Calculated properties

Task: estimate the r²SCAN+rVV10 result for C<sub>15</sub>H<sub>12</sub>Ag<sub>2</sub>N<sub>4</sub>O<sub>6</sub>S (P-1).
Answer: nearest-neighbour bond length d(Ag–O) 2.31 Å